Computed values

Task: estimate the r2SCAN and HSE06 result for AsCu₂O₇V (Cm, #8).
Answer: ε_∞ 3.83, ionic permittivity 8.06, refractive index 1.96, Δn 0.185, normal-incidence reflectivity from ε_∞ 0.105 and electronic polarizability 16.1 Å³ per formula unit

Task: estimate the r2SCAN+U result for CeCrO₆Sr₂ (P2₁/c, #14).
Answer: ΔE_hull 71 meV/atom and ρ_calc 5.68 g/cm^3

Task: estimate the r2SCAN+U result for krausite (KFe(SO₄)₂·H₂O).
Answer: ΔE_hull 0.0 meV/atom and ρ_calc 2.80 g/cm^3
Experimentally, KFe(SO4)2·H2O (P21/m) has a density of 2.85 g/cm³ (krausite).

Q: What does r²SCAN give for Ba₂O₆SnTi (Fm3̄m, #225)?
A: The theoretical VBM–CBM gap is 3.40 eV.

Task: estimate the r²SCAN result for MoTa₇ (Pmmm, #47).
Answer: width of the hyperbolic region 0.00 eV and mean imaginary dielectric constant ε₂ due to interband transitions at wavelengths of 800 to 2500 nm 35

Task: estimate the RPA@r2SCAN result for rubidium tellurate (I4/mmm, #139).
Answer: enthalpy of formation -1.55 eV atom⁻¹

Q: What does HSE06 give for CsCuNd₂Se₄ (Cmcm, #63) (remark: 4f levels left out)?
A: The theoretical minimum direct energy gap is 1.68 eV.

Q: What does r2SCAN+U give for sodium cobalt(II) phosphate (P2₁/c, #14)?
A: The AFM–PM transition temperature T_N is 7.2 K, the magnetic transition temperature from mean-field theory (MFT) is 15 K, the Curie-Weiss temperature θ_CW is -17 K, the magnon band width is 2.6 meV, the maximum magnon velocity v_max is 1.6 km s⁻¹ and the smallest spin wave velocity is 0.22 km s⁻¹.

Task: estimate the r2SCAN+rVV10 result for S₂Sb₂Se (R3̄m, #166) (ε_biax = -0.75% in the (0001) plane).
Answer: average volume per atom 25.1 Å^3/atom

Q: What does HSE06 give for Rh₄Ta₃Ti (I4/mmm, #139)?
A: The average volume per atom is 15.3 Å^3/atom.

Task: estimate the r²SCAN result for N₇NaP₄ (C2/c, #15) (temperature: 300 K).
Answer: median group velocity of heat-carrying phonons along the direction of lowest thermal conductivity 2.9 km s⁻¹ and median τ of heat-carrying phonons along the direction of lowest κ 20 ps

Q: What does r2SCAN+rVV10 give for C₅H₇Cl₂NO₂ (P2₁/c, #14)?
A: The average Bader charge of C is 0.38 e, the average Bader charge of H is 0.40 e, the average Bader charge of O is -1.24 e, the average Bader charge of N is -1.36 e and the average Bader charge of Cl is -0.44 e.

Q: What does HSE06 give for the H interstitial (Hᵢ) in CuPSe₅Ti (P1̄, #2)?
A: The (1+/0) donor level above the valence band is 0.43 eV and the (1+/0) donor level below the conduction band is 0.50 eV.

Task: estimate the r²SCAN result for calcium zirconium trioxide (Cmcm, #63) (temperature: 600 K).
Answer: median group velocity of heat-carrying phonons along the direction of lowest thermal conductivity 2.4 km s⁻¹ and median τ of heat-carrying phonons along the direction of lowest κ 1.8 ps

Task: estimate the r²SCAN result for Ga₂PdSn (P2₁/m, #11).
Answer: Ga quadrupolar coupling constant C_Q (absolute value) 19.7 MHz, highest-frequency Ga NQR line 10.7 MHz, electric field gradient V_zz at Sn -10.1 ×10²¹ V/m² and asymmetry parameter of the electric field gradient at Sn 0.48

Q: What does r2SCAN+rVV10 give for an AgAlCd₂Te₄(100) slab (I4̄, #82)?
A: The surface energy per unit area is 0.56 J/m2.